Computed values

| compound | method | remark | result |
|---|---|---|---|
| InAs–AlPSb (87.5% Sb) heterointerface on a (110) InAs substrate | HSE06 + SOC | - | ΔE_c (AlP0.125Sb0.875 relative to InAs) 1.290 eV; ΔE_v (InAs relative to AlP0.125Sb0.875) -0.146 eV; calculated bandgap of InAs 0.300 eV; calculated bandgap of AlP0.125Sb0.875 1.444 eV |
| ZnCdS (18.75% Zn)–Ge heterointerface on a (110) Ge substrate | HSE06 + SOC | this method failed a lab check: barrier for electrons | ΔE_c (Ge relative to Zn0.1875Cd0.8125S) 0.381 eV |
| ZnCdSe (12.5% Zn)–Cd0.125Mg0.875Se0.8125Te0.1875 heterointerface on a (001) Zn0.125Cd0.875Se substrate | HSE06 + SOC | - | ΔE_c (Cd0.125Mg0.875Se0.8125Te0.1875 relative to Zn0.125Cd0.875Se) 0.998 eV; ΔE_v (Zn0.125Cd0.875Se relative to Cd0.125Mg0.875Se0.8125Te0.1875) 0.327 eV; calculated bandgap of Zn0.125Cd0.875Se 1.45 eV; calculated bandgap of Cd0.125Mg0.875Se0.8125Te0.1875 2.77 eV |
| AlN/In0.1875Ga0.8125N on GaN(0001) | HSE06 + SOC | - | ΔE_c (In0.1875Ga0.8125N relative to AlN) -1.915 eV; calculated bandgap of AlN 5.080 eV; calculated bandgap of In0.1875Ga0.8125N 2.385 eV |
| In0.1875Al0.3125Ga0.5As–AlAsP (37.5% P) heterointerface on a (001) GaAs substrate | HSE06 + SOC | - | ΔE_c (AlAs0.625P0.375 relative to In0.1875Al0.3125Ga0.5As) -0.206 eV; ΔE_v (In0.1875Al0.3125Ga0.5As relative to AlAs0.625P0.375) 0.591 eV; calculated bandgap of In0.1875Al0.3125Ga0.5As 1.550 eV; calculated bandgap of AlAs0.625P0.375 1.935 eV |
| InGaP (31.25% In)–InGaP (50% In) heterointerface on a (001) GaAs substrate | HSE06 + SOC | - | ΔE_c (In0.5Ga0.5P relative to In0.3125Ga0.6875P) -0.089 eV; ΔE_v (In0.3125Ga0.6875P relative to In0.5Ga0.5P) 0.069 eV; calculated bandgap of In0.3125Ga0.6875P 1.960 eV; calculated bandgap of In0.5Ga0.5P 1.940 eV |
| GaSb–CdSe heterointerface on a (110) CdSe substrate | HSE06 + SOC | this method failed a lab check: barrier for electrons | ΔE_c (CdSe relative to GaSb) -0.671 eV |
| Sr0.5Pb0.5ZrO3/BiScO3 on BiScO3(001) | a dielectric-dependent hybrid + SOC | this method failed a lab check: barrier for electrons | ΔE_c (BiScO3 relative to Sr0.5Pb0.5ZrO3) -0.752 eV |
| CaZrO3–LaSc0.5Lu0.5O3 heterointerface on a (001) CaZrO3 substrate | a dielectric-dependent hybrid + SOC | this method failed a lab check: barrier for electrons | ΔE_c (LaSc0.5Lu0.5O3 relative to CaZrO3) 1.102 eV |
| Ge–InGaP (37.5% In) heterointerface on a (110) Ge substrate | HSE06 + SOC | this method failed a lab check: barrier for electrons | ΔE_c (In0.375Ga0.625P relative to Ge) 0.252 eV |
| La0.5Y0.5ScO3/NaTaO3 on La0.5Y0.5ScO3(001) | a dielectric-dependent hybrid + SOC | this method failed a lab check: barrier for electrons | ΔE_c (NaTaO3 relative to La0.5Y0.5ScO3) -2.386 eV |
| InGaAs (50% In)–Al0.25Ga0.75As0.75Sb0.25 heterointerface on a (001) In0.25Al0.75As substrate | HSE06 + SOC | - | ΔE_c (Al0.25Ga0.75As0.75Sb0.25 relative to In0.5Ga0.5As) 0.531 eV; ΔE_v (In0.5Ga0.5As relative to Al0.25Ga0.75As0.75Sb0.25) -0.0659 eV; calculated bandgap of In0.5Ga0.5As 0.727 eV; calculated bandgap of Al0.25Ga0.75As0.75Sb0.25 1.19 eV |
| InAsSb (81.25% Sb)–InAlSb (87.5% In) heterointerface on a (001) InSb substrate | HSE06 + SOC | a layer has next to no gap | ΔE_c (In0.875Al0.125Sb relative to InAs0.1875Sb0.8125) 0.355 eV; ΔE_v (InAs0.1875Sb0.8125 relative to In0.875Al0.125Sb) 0.009 eV; calculated bandgap of InAs0.1875Sb0.8125 -0.130 eV; calculated bandgap of In0.875Al0.125Sb 0.234 eV |
| In0.3125Ga0.6875As0.1875Sb0.8125/Al0.75Ga0.25Sb on GaSb(001) | HSE06 + SOC | - | ΔE_c (Al0.75Ga0.25Sb relative to In0.3125Ga0.6875As0.1875Sb0.8125) 0.774 eV; ΔE_v (In0.3125Ga0.6875As0.1875Sb0.8125 relative to Al0.75Ga0.25Sb) 0.284 eV; calculated bandgap of In0.3125Ga0.6875As0.1875Sb0.8125 0.292 eV; calculated bandgap of Al0.75Ga0.25Sb 1.35 eV |
| In0.1875Ga0.8125As/In0.1875Ga0.8125As0.875Sb0.125 on In0.1875Ga0.8125As(001) | HSE06 + SOC | - | ΔE_c (In0.1875Ga0.8125As0.875Sb0.125 relative to In0.1875Ga0.8125As) 0.024 eV; ΔE_v (In0.1875Ga0.8125As relative to In0.1875Ga0.8125As0.875Sb0.125) -0.194 eV; calculated bandgap of In0.1875Ga0.8125As 0.981 eV; calculated bandgap of In0.1875Ga0.8125As0.875Sb0.125 0.810 eV |
| In0.625Ga0.375As0.125P0.875–InGaP (62.5% In) heterointerface on a (001) In0.8125Ga0.1875P substrate | HSE06 + SOC | - | ΔE_c (In0.625Ga0.375P relative to In0.625Ga0.375As0.125P0.875) 0.0732 eV; ΔE_v (In0.625Ga0.375As0.125P0.875 relative to In0.625Ga0.375P) 0.0364 eV; calculated bandgap of In0.625Ga0.375As0.125P0.875 1.42 eV; calculated bandgap of In0.625Ga0.375P 1.53 eV |
| BaTiO3–SrSnO3 heterointerface on a (001) SrSnO3 substrate | a dielectric-dependent hybrid + SOC | this method failed a lab check: barrier for electrons | ΔE_c (SrSnO3 relative to BaTiO3) 0.195 eV |
| LaAl0.25Sc0.75O3–BiScO3 heterointerface on a (001) BiScO3 substrate | a dielectric-dependent hybrid + SOC | this method failed a lab check: barrier for electrons | ΔE_c (BiScO3 relative to LaAl0.25Sc0.75O3) -1.901 eV |
| Hg0.0625Cd0.5Mg0.4375S0.125Se0.75Te0.125–In0.0625Ga0.9375As0.6875Sb0.3125 heterointerface on a (110) GaAs0.375Sb0.625 substrate | HSE06 + SOC | this method failed a lab check: barrier for electrons | ΔE_c (In0.0625Ga0.9375As0.6875Sb0.3125 relative to Hg0.0625Cd0.5Mg0.4375S0.125Se0.75Te0.125) -0.187 eV |
| AlAs–Al0.375Ga0.625As0.5P0.5 heterointerface on a (001) GaAs substrate | HSE06 + SOC | - | ΔE_c (Al0.375Ga0.625As0.5P0.5 relative to AlAs) 0.086 eV; ΔE_v (AlAs relative to Al0.375Ga0.625As0.5P0.5) -0.200 eV; calculated bandgap of AlAs 1.971 eV; calculated bandgap of Al0.375Ga0.625As0.5P0.5 1.857 eV |
| In0.875Ga0.125As0.3125P0.6875–InGaP (87.5% In) heterointerface on a (110) InP substrate | HSE06 + SOC | - | ΔE_c (In0.875Ga0.125P relative to In0.875Ga0.125As0.3125P0.6875) 0.095 eV; ΔE_v (In0.875Ga0.125As0.3125P0.6875 relative to In0.875Ga0.125P) 0.150 eV; calculated bandgap of In0.875Ga0.125As0.3125P0.6875 1.068 eV; calculated bandgap of In0.875Ga0.125P 1.314 eV |
| MgSTe (50% Te)–InAsSb (6.25% Sb) heterointerface on a (110) MgS0.5Te0.5 substrate | HSE06 + SOC | this method failed a lab check: barrier for electrons | ΔE_c (InAs0.9375Sb0.0625 relative to MgS0.5Te0.5) -1.501 eV |
| In0.6875Al0.3125As0.875P0.125/In0.375Al0.625As on InP(001) | HSE06 + SOC | - | ΔE_c (In0.375Al0.625As relative to In0.6875Al0.3125As0.875P0.125) 0.381 eV; ΔE_v (In0.6875Al0.3125As0.875P0.125 relative to In0.375Al0.625As) 0.118 eV; calculated bandgap of In0.6875Al0.3125As0.875P0.125 1.113 eV; calculated bandgap of In0.375Al0.625As 1.611 eV |
| InAlAs (68.75% In)–InGaAs (87.5% In) heterointerface on a (001) InP substrate | HSE06 + SOC | - | ΔE_c (In0.875Ga0.125As relative to In0.6875Al0.3125As) -0.424 eV; ΔE_v (In0.6875Al0.3125As relative to In0.875Ga0.125As) -0.210 eV; calculated bandgap of In0.6875Al0.3125As 1.003 eV; calculated bandgap of In0.875Ga0.125As 0.369 eV |
| InGaAs (93.75% In)–In0.625Al0.375As0.875P0.125 heterointerface on a (001) GaSb substrate | HSE06 + SOC | - | ΔE_c (In0.625Al0.375As0.875P0.125 relative to In0.9375Ga0.0625As) 0.518 eV; ΔE_v (In0.9375Ga0.0625As relative to In0.625Al0.375As0.875P0.125) 0.107 eV; calculated bandgap of In0.9375Ga0.0625As 0.241 eV; calculated bandgap of In0.625Al0.375As0.875P0.125 0.865 eV |
| MgSeTe (12.5% Te)–CdSe heterointerface on a (110) Hg0.4375Cd0.5625Se substrate | HSE06 + SOC | - | ΔE_c (CdSe relative to MgSe0.875Te0.125) -1.138 eV; ΔE_v (MgSe0.875Te0.125 relative to CdSe) -0.312 eV; calculated bandgap of MgSe0.875Te0.125 2.819 eV; calculated bandgap of CdSe 1.368 eV |